{"compound": "Ca2Cu4Se3S", "space_group": "Cm", "method": "r2SCAN-L", "remark": "doubtful: it includes the strain energy of another functional's geometry", "enthalpy of mixing ΔH_mix from the P-3m1 end members CaCu2S2 and CaCu2Se2 [meV/atom]": 4.911}